Simulation summary

When SnRuMn₂Sc₂ (C2/m) is calculated with HSE06 hybrid DFT, the unit cell volume is 214.8 Å³ and the number of formula units Z is 2. When In₂PdY (Cmcm) is calculated with r2SCAN meta-GGA, the conventional cell volume (16 atoms) is 352.2 Å³ and the volume per atom is 22.01 Å³. When tetragonal Rh₂MnSb is calculated with MACE-MPA-0 (machine-learned potential), the unit cell volume is 126.1 Å³, the number of formula units Z is 2 and the volume per atom is 15.77 Å³. We ran DFT-LDA on Hg₂Cd₃SeTe₄ (I4̄m2) and found that its conventional cell volume is 630.8 Å³ and its number of formula units Z is 2. We ran r2SCAN+rVV10 on CdHg₄Se₅ (P3m1) and found that its volume of the unit cell is 578.0 Å³ and its number of formula units Z is 2. We ran r2SCAN+D3(BJ) on W₂Se₃S (R3m) and found that its unit cell volume (hexagonal axes) is 717.7 Å³, its number of formula units Z is 6 and its volume per atom is 19.94 Å³. We ran r2SCAN+rVV10 on ZrCl₄ (I4₁/amd) and found that its unit cell volume is 449.2 Å³ and its number of atoms in the cell is 20. When In₂Hf₃ (R3̄m) is calculated with PET-OMat-S (machine-learned potential), the cell volume (hexagonal axes, 15 atoms) is 330.4 Å³. We ran r2SCAN+D3(BJ) on C₆Br₄S₄ (P2₁/c) and found that its volume of the conventional unit cell is 609.9 Å³, its number of atoms in the cell is 28 and its volume per atom is 21.78 Å³. When PbTl₂HgCl₄ (C2/m) is calculated with PET-OMAD-S (machine-learned potential), the conventional cell volume is 471.9 Å³ and the number of formula units Z is 2. When PtMoS4 (Imma) is calculated with PET-MAD-S 1.6 (machine-learned potential), the unit cell volume (24 atoms) is 468.7 Å³. We ran DFT (PBEsol) on Pd₄MnW (P4/mmm) (remark: not the ground state) and found that its unit cell volume is 87.18 Å³ and its number of atoms in the cell is 6. When Ag₃SO₃F₃ (R3) is calculated with AM05, the unit cell volume (hexagonal axes, 30 atoms) is 484.5 Å³. When InPt₄Sc₃ (R3̄m) is calculated with r2SCAN meta-GGA, the unit cell volume (hexagonal axes, 24 atoms) is 424.4 Å³. When RbCsTeCl₄Br₂ (I4̄m2) is calculated with r2SCAN+SOC, the unit cell volume (Z = 2) is 602.2 Å³ and the volume per atom is 33.46 Å³. We ran r2SCAN+D3(BJ) on PtSnZrS₆ (Cm) and found that its unit-cell volume (18 atoms) is 384.9 Å³. When Cs₂Se₂O₇ (P2₁) is calculated with r2SCAN meta-GGA, the unit cell volume (Z = 2) is 437.1 Å³. We ran SevenNet-l3i5 (machine-learned potential) on Nb2TiC3 (C2/m) and found that its unit cell volume is 264.7 Å³ and its number of formula units Z is 4. We ran r2SCAN meta-GGA on Pb2MgGe2O7 (P-421m) and found that its conventional cell volume is 367.4 Å³ and its number of atoms in the cell is 24. When MgBiLiO₄ (Imma) is calculated with r2SCAN meta-GGA, the unit-cell volume is 335.4 Å³ and the number of formula units Z is 4. When MoTiC₂ (R3̄m) is calculated with MACE-MPA-0 (machine-learned potential), the unit cell volume (hexagonal axes, 12 atoms) is 123.1 Å³. When NbNiLaBaO₆ (P2₁/m) is calculated with r2SCAN+U, the unit cell volume (20 atoms) is 264.0 Å³ and the volume per atom is 13.20 Å³. When Si₆CSn₃Ge₂ (C2) is calculated with HSE06 hybrid DFT, the volume of the unit cell (Z = 2) is 516.9 Å³. When GaHI (Immm) is calculated with DFT (PBEsol), the conventional cell volume (Z = 4) is 343.1 Å³.